Calculated properties

CsPbBiS3 (space group P3m1) / r²SCAN, of the electrons alone, at long wavelengths / n_max − n_min 0.580 / refractive index 2.872
RbTlI3Br (space group I4mm) / r²SCAN, of the electrons alone, at long wavelengths / n_max − n_min 0.824
Ga4GeS4 (space group I-4) / r²SCAN, of the electrons alone, at long wavelengths / n_max − n_min 0.031 / refractive index 2.654
Ba2HfTe2Se2 (space group I4/mmm) / r²SCAN, of the electrons alone, at long wavelengths / n_max − n_min 0.089 / refractive index 2.872
Na5PS4Cl2 (space group Amm2) / r²SCAN, of the electrons alone, at long wavelengths / n_max − n_min 0.062 / refractive index 1.744
NbO2Cl (space group P21/m) / r²SCAN, of the electrons alone, at long wavelengths / n_max − n_min 0.299 / refractive index 2.226
KTiIO6 (space group P312) / r²SCAN, of the electrons alone / n_max − n_min 0.422 / refractive index 1.852
Pb4SCl6 (space group Imm2) / r²SCAN, of the electrons alone, at long wavelengths / n_max − n_min 0.086 / refractive index 2.288
BeCN2 (space group I-4m2) / HSE06, of the electrons alone, at long wavelengths / n_max − n_min 0.638 / refractive index 1.854
Tl2CdSe2 (space group Ibam) / r²SCAN, of the electrons alone, at long wavelengths / n_max − n_min 0.135 / refractive index 3.059
PtP2H2 (space group P21/c) / r²SCAN, of the electrons alone, at long wavelengths / n_max − n_min 0.230 / refractive index 3.092
RbAuTe (space group Pmma) / r²SCAN, of the electrons alone, at long wavelengths / n_max − n_min 0.730
Sc(SCN)Cl2 (space group P-1) / r²SCAN, of the electrons alone / n_max − n_min 0.429 / refractive index 1.840
BiF5 (space group I4/m) / HSE06, of the electrons alone, at long wavelengths / n_max − n_min 0.024 / refractive index 1.428
CaBeB2O5 (space group C2) / r²SCAN, of the electrons alone / n_max − n_min 0.105 / refractive index 1.690
NaLiB2C2N2H6 (space group P-3m1) / HSE06, of the electrons alone, at long wavelengths / n_max − n_min 0.169 / refractive index 1.542